Calculations on beta-silver vanadium trioxide (Cm) with evGW0 yield a calculated VBM–CBM gap of 3.07 eV.

Calculations on monoclinic Cd$_4$SnGeO$_8$ (C2/m) (biaxial ε$_∥$ = +1%, (010) plane) with r2SCAN+D3(BJ) yield a calculated VBM–CBM gap of 0.84 eV.

With DFT-HSE06, we obtain for tetragonal BaAg$_3$In(100) surface (I4mm) (d$_{slab}$ = 5.0 Å) a calculated VBM–CBM gap of 0.00 eV.

With DFT-HSE06, we obtain for monoclinic Na$_2$CrZr$_2$Se$_6$ (C2/m) a calculated VBM–CBM gap of 0.87 eV.

With DFT-HSE06, we obtain for monoclinic InHgBi$_2$P$_2$ (Pm) (at the lattice parameters of InHgBi$_2$As$_2$) a calculated VBM–CBM gap of 0.00 eV.

With DFT-HSE06, we obtain for Rb5Fe3O6 (I-42d) a calculated VBM–CBM gap of 2.88 eV.

With HSEsol, we obtain for trigonal Fe$_2$CoNi$_3$(11$\bar{2}$0) surface (P$\bar{3}$m1) (d$_{slab}$ = 3.7 Å) a calculated VBM–CBM gap of 0.00 eV.

Calculations on orthorhombic Al$_5$As$_3$S$_3$ (Pmm2) with G0W0 with spin-orbit coupling yield a calculated VBM–CBM gap of 2.80 eV.

Calculations on monoclinic Al$_3$O$_4$F (Cc) with DFT-HSE06 yield a calculated VBM–CBM gap of 7.40 eV.

Calculations on monoclinic InGaSe$_3$ (Cc) with MGGAC yield a calculated VBM–CBM gap of 1.98 eV.

Calculations on monoclinic V$_2$Ir$_2$GeSi (Pm) with DFT-HSE06 yield a calculated VBM–CBM gap of 1.17 eV.

Calculations on TaW6Co (P4/mmm) with BLYP yield a calculated VBM–CBM gap of 0.00 eV.